Within DFT (r2SCAN), BiHf2LuPt3Sn2 [No. 115] is found to have a cell volume V of 399.6 Å³ and a number of formula units Z of 2.
CoMn [No. 25] was studied in DFT (r2SCAN), where its unit cell volume equals 99.36 Å³, its number of atoms in the cell equals 8 and its volume per atom equals 12.42 Å³.
Within DFT (r2SCAN), AsAuC2Zr4 [No. 187] is found to have a unit cell volume of 134.0 Å³ and a number of atoms in the cell of 8.
Within DFT (PBE), SiC (silicon carbide) [No. 166] is found to have a unit cell volume (hexagonal axes) of 133.5 Å³ and a number of formula units Z of 6.
Within DFT (r2SCAN), As3Sc5 [No. 62] is found to have a unit cell volume (Z = 4) of 633.9 Å³.
As2KNa5 [No. 71] was studied in DFT (PBEsol), where its unit cell volume (16 atoms) equals 487.8 Å³ and its volume per atom equals 30.49 Å³.
MgZnTeSe [R3m] was studied in r2SCAN+rVV10, where its unit-cell volume (hexagonal axes) equals 327.6 Å³, its number of atoms in the cell equals 12 and its volume per atom equals 27.30 Å³.
Within r2SCAN+U, rhombohedral lanthanum ferrite [No. 167] is found to have a volume of the unit cell (hexagonal axes, 30 atoms) of 364.8 Å³.
CoFe2Sn [No. 216] was studied in DFT (r2SCAN), where its cell volume V (16 atoms) equals 213.0 Å³.
BiIrTi6 [No. 200] was studied in DFT (r2SCAN), where its unit cell volume equals 135.4 Å³ and its number of atoms in the cell equals 8.
C3Ge2Si3 [No. 156] was studied in DFT (PBEsol), where its volume of the conventional unit cell (Z = 1) equals 101.6 Å³.
Within MACE-MPA-0 (machine-learned potential), SbO2 [P42/mnm] is found to have a conventional cell volume (6 atoms) of 83.37 Å³.
Within hybrid DFT (HSE06), Al4Pt2Rh [No. 12] is found to have a unit cell volume of 210.1 Å³ and a number of atoms in the cell of 14.
perovskite KMgF3 [Pm-3m] was studied in r2SCAN+D3, where its volume of the conventional unit cell (Z = 1) equals 62.25 Å³ and its volume per atom equals 12.45 Å³.
Within DFT (r2SCAN), YWN3 [C2/c] is found to have a cell volume V of 607.6 Å³, a number of atoms in the cell of 40 and a volume per atom of 15.19 Å³.
Fe3Pd4Si [No. 139] was studied in hybrid DFT (HSE06) (remark: not the ground state), where its unit cell volume (Z = 2) equals 227.9 Å³.
AlAs4GeMgTl [No. 82] was studied in r2SCAN+rVV10, where its unit cell volume (Z = 2) equals 403.4 Å³.
Within DFT (PBEsol), Sb2SiZn [No. 123] is found to have a unit-cell volume (Z = 1) of 82.95 Å³.
Within DFT (PBE), AlIn2N3 [No. 36] is found to have a unit cell volume (24 atoms) of 335.4 Å³.
GeInN2Ta4 [No. 187] was studied in DFT (r2SCAN), where its unit cell volume equals 117.1 Å³ and its number of atoms in the cell equals 8.
Within DFT (r2SCAN), SrCO3 (strontium carbonate) [No. 12] is found to have a unit cell volume of 269.4 Å³, a number of atoms in the cell of 20 and a volume per atom of 13.47 Å³.
Within DFT (r2SCAN), CaS2Se2Sn3 [No. 123] is found to have a unit-cell volume of 205.5 Å³ and a number of formula units Z of 1.
CCaTaW [No. 63] was studied in DFT (r2SCAN), where its volume of the unit cell (Z = 16) equals 1320 Å³.
LiRhGeO4 [Imma] was studied in DFT (r2SCAN), where its unit cell volume equals 290.6 Å³ and its number of atoms in the cell equals 28.
Within r2SCAN+rVV10+SOC, Mg2S4TeZn3 [No. 160] is found to have a volume of the conventional unit cell (hexagonal axes, 30 atoms) of 670.0 Å³.
AuInZr [No. 216] was studied in DFT (r2SCAN), where its unit cell volume equals 270.5 Å³ and its number of formula units Z equals 4.
As2O12SZr2 [No. 7] was studied in r2SCAN+rVV10, where its unit cell volume equals 1032 Å³ and its number of formula units Z equals 4.
Within PET-MAD-S 1.6 (machine-learned potential), VP [I41md] is found to have a unit cell volume (Z = 4) of 106.0 Å³.
Within PET-OMAD-S (machine-learned potential), CHf2P [No. 166] is found to have a unit cell volume (hexagonal axes, Z = 3) of 176.5 Å³.
Cu5NiRh2 [No. 47] was studied in DFT (r2SCAN), where its unit cell volume (Z = 1) equals 96.71 Å³.
Within DFT (r2SCAN), La2SiO5 (lanthanum oxyorthosilicate) [No. 15] is found to have a unit cell volume of 987.5 Å³, a number of formula units Z of 8 and a volume per atom of 15.43 Å³.
YCr2CdO6 [Pm] was studied in PBE+U, where its volume of the conventional unit cell equals 223.6 Å³, its number of atoms in the cell equals 20 and its volume per atom equals 11.18 Å³.